{"compound": "monoclinic VSiO3", "space_group": "C2/c", "system": "at 600 K", "method": "r2SCAN+U", "median mean free path of heat carriers [nm]": 31, "median phonon group velocity (heat-carrying modes) [km/s]": 4.1, "median lifetime of heat-carrying phonons [ps]": 6.7}
{"compound": "monoclinic CsZn4(BO3)3", "space_group": "P2/c", "system": "at 300 K", "method": "r2SCAN", "median mean free path of heat carriers [nm]": 22, "median phonon group velocity (heat-carrying modes) [km/s]": 1.9, "median lifetime of heat-carrying phonons [ps]": 9.0}
{"compound": "tetragonal NdBi2O4Br", "space_group": "P4/mmm", "system": "at 600 K", "method": "r2SCAN", "median mean free path of heat carriers [nm]": 15, "median phonon group velocity (heat-carrying modes) [km/s]": 2.1, "median lifetime of heat-carrying phonons [ps]": 6.9}
{"compound": "orthorhombic copper zinc rhodium oxide CuZnRhO4", "space_group": "Imma", "system": "at 300 K", "method": "r2SCAN", "median mean free path of heat carriers [nm]": 170, "median phonon group velocity (heat-carrying modes) [km/s]": 3.3, "median lifetime of heat-carrying phonons [ps]": 40}
{"compound": "BiInO4", "space_group": "P2/c", "system": "at 600 K", "method": "r2SCAN", "median mean free path of heat carriers [nm]": 25, "median phonon group velocity (heat-carrying modes) [km/s]": 2.4, "median lifetime of heat-carrying phonons [ps]": 8.9}
{"compound": "orthorhombic barium indium molybdenum oxide Ba3In2MoO9", "space_group": "Immm", "system": "at 300 K", "method": "r2SCAN", "median mean free path of heat carriers [nm]": 9.0, "median phonon group velocity (heat-carrying modes) [km/s]": 2.6, "median lifetime of heat-carrying phonons [ps]": 3.5}
{"compound": "tetragonal zinc manganese gallium sulfide ZnMnGa4S8", "space_group": "P-4", "system": "at 600 K", "method": "r2SCAN", "median mean free path of heat carriers [nm]": 65, "median phonon group velocity (heat-carrying modes) [km/s]": 2.7, "median lifetime of heat-carrying phonons [ps]": 22}
{"compound": "monoclinic Cd2P3I", "space_group": "C2/c", "system": "at 300 K", "method": "r2SCAN", "median mean free path of heat carriers [nm]": 49, "median phonon group velocity (heat-carrying modes) [km/s]": 1.9, "median lifetime of heat-carrying phonons [ps]": 27}
{"compound": "hexagonal CrSeS", "space_group": "P63mc", "system": "at 300 K", "method": "r2SCAN+rVV10", "median mean free path of heat carriers [nm]": 110, "median phonon group velocity (heat-carrying modes) [km/s]": 2.9, "median lifetime of heat-carrying phonons [ps]": 27}
{"compound": "elpasolite K2NaAlH6", "system": "at 300 K", "method": "r2SCAN", "median mean free path of heat carriers [nm]": 23, "median phonon group velocity (heat-carrying modes) [km/s]": 3.3, "median lifetime of heat-carrying phonons [ps]": 8.1}
{"compound": "trigonal YTiSbO6", "space_group": "P-31c", "system": "at 300 K", "method": "r2SCAN", "median mean free path of heat carriers [nm]": 39, "median phonon group velocity (heat-carrying modes) [km/s]": 3.2, "median lifetime of heat-carrying phonons [ps]": 11}
{"compound": "FeCO3", "space_group": "C2/c", "system": "at 600 K", "method": "r2SCAN+U", "median mean free path of heat carriers [nm]": 5.2, "median phonon group velocity (heat-carrying modes) [km/s]": 3.1, "median lifetime of heat-carrying phonons [ps]": 1.5}